First-principles data

Compound & Space group & Case & Method & Result \\
\hline
SrHfN$_{2}$ & #129 & 600 K & DFT (r2SCAN) & third-order anharmonic force in classically sampled thermal configurations as a percent of the harmonic force 19; percentage contribution of four-phonon processes to the scattering of heat-carrying phonons 23; wave-like tunneling share of κ$_{L}$ in percent 10 \\
ordered In$_{0.5}$Ga$_{0.5}$O & #166 & 300 K & DFT (r2SCAN) & third-order anharmonic force in classically sampled thermal configurations as a percent of the harmonic force 16; percentage contribution of four-phonon processes to the scattering of heat-carrying phonons 7; wave-like tunneling share of κ$_{L}$ in percent 1 \\
ordered Hg$_{0.75}$Cd$_{0.25}$Te & #31 & 300 K & r2SCAN+rVV10 & third-order anharmonic force in classically sampled thermal configurations as a percent of the harmonic force 27; percentage contribution of four-phonon processes to the scattering of heat-carrying phonons 47; wave-like tunneling share of κ$_{L}$ in percent 24 \\
K$_{2}$Hg$_{3}$Ge$_{2}$S$_{8}$ & #5 & 300 K & r2SCAN+rVV10 & third-order anharmonic force in classically sampled thermal configurations as a percent of the harmonic force 20; percentage contribution of four-phonon processes to the scattering of heat-carrying phonons 13; wave-like tunneling share of κ$_{L}$ in percent 18 \\
InHf2(PO4)3 & R-3c & at 300 K & DFT (r2SCAN) & third-order anharmonic force in classically sampled thermal configurations as a percent of the harmonic force 13 \\
Ba$_{2}$NiIrO$_{6}$ & #225 & 300 K & r2SCAN+U & third-order anharmonic force in classically sampled thermal configurations as a percent of the harmonic force 16; percentage contribution of four-phonon processes to the scattering of heat-carrying phonons 7; wave-like tunneling share of κ$_{L}$ in percent 3 \\
TiOCl & #59 & 600 K & r2SCAN+U+rVV10 & third-order anharmonic force in classically sampled thermal configurations as a percent of the harmonic force 24; percentage contribution of four-phonon processes to the scattering of heat-carrying phonons 24; wave-like tunneling share of κ$_{L}$ in percent 7 \\
SrTiO$_{3}$ & #11 & 600 K & DFT (r2SCAN) & third-order anharmonic force in classically sampled thermal configurations as a percent of the harmonic force 21; percentage contribution of four-phonon processes to the scattering of heat-carrying phonons 22; wave-like tunneling share of κ$_{L}$ in percent 16 \\